DFT (r2SCAN) predicts that HfMnRhGe [F-43m] has a unit-cell volume of 230.5 Å³ and a number of atoms in the cell of 16.